Calculated properties

Q: What does r2SCAN and r2SCAN+rVV10 give for magnesium cadmium selenide (MgCdSe2) [I-42d]?
A: The highest linear electro-optical (Pockels) coefficient is 2.70 pm/V, the max. electro-optic FOM (n³r) is 31.6 pm/V and the largest n³r divided by the dielectric constant along the field is 3.94 pm/V.

Q: What does r2SCAN+rVV10 give for Cs2Si2Se5 [C2/c]?
A: The ⟨V_Bader⟩(Cs) is 39.5 Å³, the ⟨V_Bader⟩(Si) is 8.3 Å³ and the ⟨V_Bader⟩(Se) is 41.5 Å³.

Q: What does vdW-DF3-opt1 give for magnesium mercury sulfide (Mg3HgS4) [Cmmm] (+3.6% shear, axes [100] and [010]) (remark: doubtful: the gap is so narrow that the bands may be crossed or inverted)?
A: The calculated direct gap Eg,dir is 0.099 eV.

Task: estimate the r2SCAN+rVV10 result for wurtzite zinc selenide.
Answer: heat of formation -0.82 eV per atom
As measured, ZnSe (F-43m) has a formation enthalpy of -163 kJ/mol, or -0.8447 eV/atom (298 K).